formula, symmetry, method, result
Ge3C, R-3m, r2SCAN, cell volume (hexagonal axes) 414.8 Å³; number of atoms in the cell 24
LiAgS, Cmme, r2SCAN-L, unit cell volume 226.8 Å³; number of atoms in the cell 12
Chevrel phase LuMo6S8, -, LDA, "unit-cell volume (hexagonal axes, Z = 3) 761.9 Å³"
rutile F2Mg, "P42/mnm, No. 136", r2SCAN, unit-cell volume (6 atoms) 65.10 Å³